Computed values

[r2SCANh] Y2Mo2O7 pyrochlore: heat of formation = -2.92 eV atom⁻¹
[LDA] tetragonal BaAu2P4 (space group I4/mmm): density of states within about 0.2 eV of the Fermi energy = 0.408 states/eV per atom
[r2SCAN] orthorhombic Cu2CdSiTe2S2 (space group Fmm2): a-axis electron effective mass = 0.22 mₑ, effective mass of electrons along the crystallographic b axis = 0.24 mₑ, me*[001] = 0.26 mₑ
[LDA] rhombohedral KNa2AsI6 (space group R3), neutral potassium vacancy, 40-atom supercell, elemental reference states (remark: doubtful: it includes the strain energy of another functional's geometry): formation enthalpy = 4.04 eV